CuF6PdZn [#15]
functional: r2SCAN+U
local magnetic moment on Cu: -0.79 μ_B
local magnetic moment on Pd: 1.42 μ_B

Pt5Rh [#12]
functional: DFT (r2SCAN)
magnetic transition temperature (MFA): 511 K
θCW: 447 K
magnon band width: 797 meV

film of Tl (0001) on La2O2Se (0001)
functional: r2SCAN+rVV10
shortest interatomic distance across the interface: 2.82 Å
interfacial dipole energy: 0.683 eV

BaLa2Se4 [#63]
functional: r2SCAN+rVV10
electron effective mass along [100]: 0.37 m_0
b-axis electron effective mass: 0.74 m_0
electron effective mass me* along the c direction: 1.4 m_0

Zr2CuZn16 [R3m]
functional: DFT (r2SCAN)
ħω_p: 3.91 eV
Fermi-surface rms average of vF: 6.28 ×10⁵ m/s
product of resistivity and mean free path: 21.1 ×10⁻¹⁶ Ω m²
lowest Drude plasma frequency: 3.86 eV
Drude plasma energy (maximum over directions): 4.01 eV
product of bulk resistivity and mean free path (ρ0λ) along the optimal axis: 21.1 ×10⁻¹⁶ Ω m²

(ClF4)(BF4) [Amm2]
functional: the Bethe-Salpeter equation for an X-ray absorption spectrum (on r2SCAN's bands)
Cl K-edge XANES first-peak cross section (BSE): 0.82 Mb

MnRu3Al2 [Cmmm]
functional: r2SCAN+SOC
magnetic hardness parameter √(K/(μ₀M_s²)): 1.55
theoretical maximum energy product: 26 kJ/m³
spin magnetisation: 0.36 T

Cr2MnFe [Pmmm]
functional: DFT (r2SCAN)
principal EFG component Vzz at the Mn site: -1.89 ×10²¹ V/m²
η of the EFG at Mn: 0.34
Mn quadrupolar coupling constant CQ (absolute value): 15.1 MHz
highest Mn NQR frequency: 4.42 MHz
principal EFG component Vzz at the Fe site: -2.56 ×10²¹ V/m²
η of the EFG at Fe: 0.29